At the DFT-HSE06 level, MgPt4AgSb in P4/mmm shows a unit cell volume of 120.0 Å³ and a number of atoms in the cell of 7.
At the r2SCAN+rVV10 level, rhombohedral CsNpBr₆ in No. 166 shows a unit cell volume (hexagonal axes, 24 atoms) of 887.8 Å³ and a volume per atom of 36.99 Å³.
According to DFT-r2SCAN, rhombohedral Ca₆MgO₇ in No. 148 has a unit cell volume (hexagonal axes) of 553.1 Å³ and a number of formula units Z of 3.
According to PBE0, monoclinic LiCaLaWO₆ in No. 7 has a unit cell volume (Z = 2) of 244.0 Å³ and a volume per atom of 12.20 Å³.
According to DFT-r2SCAN, orthorhombic Y₂AlSn₂ in No. 71 has a unit cell volume of 254.4 Å³ and a number of formula units Z of 2.
According to DFT-r2SCAN, monoclinic Ca₂RhCu₃ in No. 8 has a unit cell volume of 218.3 Å³, a number of atoms in the cell of 12 and a volume per atom of 18.19 Å³.
At the DFT-r2SCAN level, Ti5Al11 in P4mm shows a unit cell volume of 250.7 Å³ and a number of formula units Z of 1.
According to DFT-PBE, monoclinic Co₄IrSi₁₀ in No. 12 has a unit cell volume of 400.4 Å³ and a number of atoms in the cell of 30.